Computed values

Within r2SCAN+rVV10, Cu2Cd3Cl8 [C2/m] is found to have a mean electron mass of 0.35 m_e. Within r2SCAN+rVV10, orthorhombic CsBiHg2S4 [I222, orthorhombic] is found to have a mean electron mass of 0.51 m_e. Within HSE06, orthorhombic KAgO2 [Pmmm, orthorhombic] (-1% (001) biaxial strain) is found to have a mean electron mass of 0.72 m_e. Within r2SCAN+rVV10, C7H8Cl2O4 [C2] is found to have a mean electron mass of 8.70 m_e. Within r2SCAN+rVV10, trigonal GaGeAsSe [P3m1, trigonal] is found to have a mean electron mass of 0.26 m_e. Within r2SCAN, LaSc(AsO4)2 [P-3m1] is found to have a mean electron mass of 1.30 m_e. Within PBEsol, CdMg3O4 [P-4m2] is found to have a mean electron mass of 0.30 m_e. Within r2SCAN+rVV10, RbInGa2Cl8 [P-3] is found to have a mean electron mass of 0.58 m_e. orthorhombic MgP2 [Cmce, orthorhombic] was studied in r2SCAN, where its mean electron mass equals 0.22 m_e. tetragonal Mg2HfS4 [P4122, tetragonal] was studied in r2SCAN, where its mean electron mass equals 0.74 m_e. orthorhombic CdBeSe2 [Pmc21, orthorhombic] was studied in r2SCAN, where its mean electron mass equals 0.19 m_e. InF [Aem2] was studied in r2SCAN+rVV10, where its mean electron mass equals 0.32 m_e.